With DFT-r2SCAN, we obtain for ThPa4O10 (R-3m) a net magnetization of 0.00 μB per atom.